Calculated properties

- Ni₄CaB (P6/mmm): r2SCAN average Bader volume of Ca 12.1 Å^3, average Bader volume of Ni 13.3 Å^3, average Bader volume of B 7.8 Å^3
- Cu2PtO4 (C2/m): r2SCAN+U average Bader volume of Cu 10.2 Å^3, average Bader volume of Pt 12.9 Å^3, average Bader volume of O 11.0 Å^3